PBEsol+DMFT run on SmCuO₃ (space group Pm3̄m) finished: electronic specific heat coefficient = 3.215 mJ/(mol K²)
DFT-r2SCAN run on WMo₄Al (space group C2/m) finished: energy above the convex hull = 90 meV atom⁻¹, E_coh per atom = 5.76 eV per atom, N(EF) = 0.50 per eV per atom, bare Sommerfeld coefficient = 7.08 mJ/(mol K²), mass density = 10.61 g/cm^3, ΔEf with SOC = -0.079 eV per atom
r2SCAN, harmonic run on ZrSnO₄ (space group Cmmm) finished: r2SCAN phonon entropy Sph(298 K) = 108.6 J/(mol K), frequency of the top phonon branch at Γ at the r2SCAN level, ignoring LO-TO splitting = 765 cm⁻¹, wavenumber of the largest imaginary mode at the r²SCAN level (written as negative, 0 if absent) = 0 cm⁻¹, lowest optical phonon frequency ω_opt(Γ) in r2SCAN (< 0 if imaginary) = 124 cm⁻¹, centre of gravity of the r²SCAN vibrational density of states = 367 cm⁻¹, zero-point vibrational energy (ZPVE) from the r2SCAN meta-GGA = 68.2 meV atom⁻¹
r2SCAN+rVV10 run on SnC₂O₄ (space group C2/c) finished: constant-volume heat capacity at 50 K = 28.0 J/(mol K), constant-volume heat capacity at 100 K = 56.7 J/(mol K), constant-volume heat capacity at 200 K = 88.9 J/(mol K), constant-volume heat capacity at 298 K = 107.8 J/(mol K), constant-volume heat capacity at 600 K = 141.4 J/(mol K), constant-volume heat capacity at 1000 K = 158.9 J/(mol K)
r2SCAN+rVV10 run on amorphous 55.9ZnO-24.2In₂O₃-19.9WO₃ (mol%) (remark: a learned potential made the glass) finished: phonon entropy at 300 K = 2.75 k_B per atom, E_ZPE = 62.5 meV atom⁻¹
r2SCAN, quasi-harmonic to first order, at constant pressure, with the electrons' part, if any run on Y₃Pd₂Zn₉ (space group Immm) finished: Cp(300 K) from r2SCAN = 350 J/(mol K)
DFT-r2SCAN run on Zr₃IrCu₂Al₃ (space group P6̄2m) finished: energy above the convex hull = 4 meV atom⁻¹, E_coh per atom = 5.42 eV per atom, N(EF) = 0.73 per eV per atom, bare Sommerfeld coefficient = 15.57 mJ/(mol K²), mass density = 7.37 g/cm^3, ΔEf with SOC = -0.665 eV per atom
DFT-r2SCAN run on Ta₂WZn (space group P4/mmm) finished: energy above the convex hull = 78 meV atom⁻¹, E_coh per atom = 6.39 eV per atom, N(EF) = 0.29 per eV per atom, bare Sommerfeld coefficient = 2.72 mJ/(mol K²), mass density = 15.49 g/cm^3, ΔEf with SOC = -0.046 eV per atom
DFT-r2SCAN run on Pr₇Co₆Al₇ (space group P4/mbm) finished: energy above the convex hull = 84 meV atom⁻¹, N(EF) = 0.45 per eV per atom, bare Sommerfeld coefficient = 21.2 mJ/(mol K²), mass density = 6.20 g/cm^3, total magnetization excluding 4f moments = 0.00 μB per formula unit
DFT-r2SCAN run on CeEuAu₂ (space group P2₁/m) finished: energy above the convex hull = 8 meV atom⁻¹, E_coh per atom = 4.08 eV per atom, N(EF) = 0.86 per eV per atom, bare Sommerfeld coefficient = 8.08 mJ/(mol K²), mass density = 10.61 g/cm^3
DFT-r2SCAN run on ordered Mg₀.₅Zn₀.₅S (space group P4̄m2) finished: volume V at T = 300 K = 21.27 Å3/atom, theoretical density at a temperature of 300 K = 3.00 g/cm^3, static bulk modulus = 68 GPa, bulk modulus K at T = 0 K = 67 GPa, bulk modulus K at T = 300 K = 66 GPa, heat capacity at constant pressure (T = 300 K) = 44.6 J/(mol K)
DFT-r2SCAN run on SmPS (space group Pnma) finished: vib. entropy (50 K) = 7.2 J/(mol K), vib. entropy (100 K) = 25.5 J/(mol K), vib. entropy (200 K) = 60.9 J/(mol K), vib. entropy (298 K) = 86.7 J/(mol K), vib. entropy (600 K) = 136.2 J/(mol K), vib. entropy (1000 K) = 173.7 J/(mol K)
r2SCAN, harmonic run on Nb₂AlB₆ (space group P6/mmm) finished: r2SCAN ratio of the top to the bottom of the first phonon gap (1 if gapless) = 1.03, zero-point vibrational energy (ZPVE) from the r2SCAN meta-GGA = 92.5 meV atom⁻¹, r2SCAN phonon entropy Sph(298 K) = 113.4 J/(mol K)
r2SCAN+rVV10 run on amorphous Sb₁₀Se₉₀ (remark: a learned potential made the glass) finished: phonon entropy at 300 K = 5.45 k_B per atom, E_ZPE = 23.3 meV atom⁻¹
DFT-r2SCAN run on GeO (space group P212121) finished: constant-volume heat capacity at 50 K = 9.4 J/(mol K), constant-volume heat capacity at 100 K = 20.6 J/(mol K), constant-volume heat capacity at 200 K = 34.6 J/(mol K), constant-volume heat capacity at 298 K = 41.2 J/(mol K), constant-volume heat capacity at 600 K = 47.4 J/(mol K), constant-volume heat capacity at 1000 K = 49.0 J/(mol K)
DFT-r2SCAN run on Ba₂YIrO₆ (space group Fm3̄m) finished: energy above the convex hull = 0.0 meV atom⁻¹, E_coh per atom = 5.87 eV per atom, N(EF) = 0.30 per eV per atom, bare Sommerfeld coefficient = 7.1 mJ/(mol K²), mass density = 7.42 g/cm^3, ΔEf with SOC = -2.644 eV per atom